Calculated properties

Task: estimate the r2SCAN+rVV10 result for lead iodide in P6₃/mmc, No. 194.
Answer: density 6.11 g/cm³, energy above competing phases 82 meV/atom and cohesive energy 2.65 eV/atom
As measured, PbI2 (P-3m1) has a density of 6.16 g/cm³ (specific gravity) and a cohesive energy of 140.5 kcal/mol (298 K).

Q: What does r2SCAN give for Sc₃Co₄Ge₄ in Immm, No. 71?
A: The density is 6.58 g/cm³, the energy above competing phases is 1 meV/atom, the cohesive energy is 4.81 eV/atom and the states at Fermi level is 0.34 per eV per atom.